With r²SCAN, we obtain for CrMnFe$_{2}$N [P4/mmm, no. 123] a bare Drude plasma energy of 3.75 eV, a lowest unscreened intraband plasma energy over electric-field directions of 3.35 eV, an energy of the lowest plasmon mode of 12.72 eV, a solar absorptivity of the opaque material of 48 %, a luminous transmittance T$_{lum}$ for a 10 nm thin film of 23 % and a spectral width of the indefinite-permittivity range of 0.00 eV.
Calculations on Y$_{4}$CuS$_{2}$ [Cmcm, no. 63] with r²SCAN yield a spectral width of the indefinite-permittivity range of 0.00 eV and a mean interband ε″ (800–2500 nm) of 26.
Calculations on PdGeS$_{3}$ [C2/m, no. 12] with r2SCAN+rVV10 yield an average volume of palladium atoms by Bader partitioning of 18.3 Å^3, an average volume of germanium atoms by Bader partitioning of 12.7 Å^3 and an average volume of sulfur atoms by Bader partitioning of 25.3 Å^3.
Calculations on CsLiUCl$_{5}$ [C2/c, no. 15] with r2SCAN+U shifted to the HSE06 gap yield a n(589 nm) at 3° from the a axis of 1.68, a n$_{b}$(589 nm) of 1.69 and a refractive index n for 589 nm light polarised almost normal to the a–b plane of 1.70.
Calculations on Ti7W6O30 [P1] with HSE yield a computed energy gap for one spin direction of 0.53 eV.
Calculations on WSiO$_{4}$ [C2/m, no. 12] with r²SCAN yield a V/N of 9.4 Å^3/atom.
With GGA-PBEsol, we obtain for tetragonal SrTiO3 [I4/mcm] (at 3 GPa) (remark: doubtful) a harmonic average of the effective mass of holes over crystal directions of 1.501 m0.
Calculations on MgZn$_{2}$Se$_{3}$ [I-4m2, no. 119] with PET-OMat-S (machine-learned potential) yield a c$_{44}$ of 30.06 GPa, an isotropic Poisson ratio (VRH) of 0.307, a longitudinal sound velocity v$_{l}$ (polycrystalline) of 4.327 km/s, a v$_{t}$ (polycrystal) of 2.283 km/s and an elastic-constant Debye temperature T$_{D}$ of 260.9 K.
Calculations on InGaF6 [R-3] with r2SCAN+rVV10 yield a V/N of 12.4 Å^3/atom.
With r²SCAN, we obtain for Th$_{4}$P$_{3}$S [R-3m, no. 166] a N(E$_{F}$) of 0.61 per eV per atom.
Calculations on glassy InZnGaO$_{x}$ (In:Zn:Ga = 42:35:23) with r²SCAN (remark: a learned potential made the glass) yield a static dielectric constant of 16.158.
Calculations on free holes in CaSc$_{2}$S$_{4}$ [Pnma, no. 62] with HSE06 + SOC yield a maximum PF/τ at 300 K of 5.1 ×10¹⁰ W/(m K² s), a maximum PF/τ at 600 K of 13 ×10¹⁰ W/(m K² s) and a maximum PF/τ at 900 K of 24 ×10¹⁰ W/(m K² s).